When Mo2CoRh (space group Pmmm) is calculated with r²SCAN, the hyperbolic bandwidth is 0.00 eV and the mean interband ε″ (800–2500 nm) is 68.
When Sr2CuIn (space group Amm2) is calculated with r²SCAN, the hyperbolic bandwidth is 0.00 eV and the mean interband ε″ (800–2500 nm) is 23.
We ran r²SCAN on PdAl7 (space group Cmcm) and found that its hyperbolic bandwidth is 0.00 eV and its mean interband ε″ (800–2500 nm) is 124.
We ran r²SCAN on SrCaAgZn (space group Amm2) and found that its hyperbolic bandwidth is 0.00 eV and its mean interband ε″ (800–2500 nm) is 33.
When Sc4CoAu3 (space group P4/mmm) is calculated with r²SCAN, the hyperbolic bandwidth is 0.00 eV and the mean interband ε″ (800–2500 nm) is 19.
We ran r²SCAN on Sr3Ni3Si7 (space group Amm2) and found that its hyperbolic bandwidth is 0.00 eV and its mean interband ε″ (800–2500 nm) is 36.
We ran r²SCAN on Sr2Pd5Pt5 (space group Pmmm) and found that its hyperbolic bandwidth is 0.00 eV and its mean interband ε″ (800–2500 nm) is 39.
We ran r²SCAN on Zr3Cu4Zn4 (space group Immm) and found that its hyperbolic bandwidth is 0.00 eV and its mean interband ε″ (800–2500 nm) is 46.
When Ta3Mo13 (space group Amm2) is calculated with r²SCAN, the hyperbolic bandwidth is 0.00 eV and the mean interband ε″ (800–2500 nm) is 32.
When La3Pd4Ge2 (space group C2/m) is calculated with r²SCAN, the hyperbolic bandwidth is 0.00 eV and the mean interband ε″ (800–2500 nm) is 36.
When Nb3V3Ir2 (space group Pmm2) is calculated with r²SCAN, the hyperbolic bandwidth is 0.00 eV and the mean interband ε″ (800–2500 nm) is 64.
We ran r²SCAN on BaCu2Sn2 (space group P4/nmm) and found that its hyperbolic bandwidth is 0.00 eV and its mean interband ε″ (800–2500 nm) is 22.
When AgAu3 (space group P63/mmc) is calculated with r²SCAN, the hyperbolic bandwidth is 0.00 eV and the mean interband ε″ (800–2500 nm) is 16.
When BaCu2 (space group I41/amd) is calculated with r²SCAN, the hyperbolic bandwidth is 0.00 eV and the mean interband ε″ (800–2500 nm) is 29.
When La4Pd2Ga5 (space group P2/m) is calculated with r²SCAN, the hyperbolic bandwidth is 0.00 eV and the mean interband ε″ (800–2500 nm) is 45.
We ran r2SCAN+rVV10 on La5HgTe4 (space group I4/m) and found that its hyperbolic bandwidth is 0.00 eV and its mean interband ε″ (800–2500 nm) is 26.
When Cu6Zn2Ge (space group P-1) is calculated with r²SCAN, the hyperbolic bandwidth is 0.00 eV and the mean interband ε″ (800–2500 nm) is 50.
When Ni9InGe2 (space group P4/mmm) is calculated with r²SCAN, the hyperbolic bandwidth is 0.00 eV and the mean interband ε″ (800–2500 nm) is 66.
When La2Pd4GaAl3 (space group P-4m2) is calculated with r²SCAN, the hyperbolic bandwidth is 0.00 eV and the mean interband ε″ (800–2500 nm) is 42.
We ran r²SCAN on Y2RuPt3Ge4 (space group P-4m2) and found that its hyperbolic bandwidth is 0.00 eV and its mean interband ε″ (800–2500 nm) is 31.
When Ca4AgAu3 (space group Pmm2) is calculated with r²SCAN, the hyperbolic bandwidth is 0.00 eV and the mean interband ε″ (800–2500 nm) is 26.
When Ca4PtZn3 (space group Pmm2) is calculated with r²SCAN, the hyperbolic bandwidth is 0.00 eV and the mean interband ε″ (800–2500 nm) is 31.
We ran r²SCAN on V4W4Mo (space group I4/mmm) and found that its hyperbolic bandwidth is 0.00 eV and its mean interband ε″ (800–2500 nm) is 39.
We ran r²SCAN on Y3Ag4Al2 (space group C2/m) and found that its hyperbolic bandwidth is 0.00 eV and its mean interband ε″ (800–2500 nm) is 41.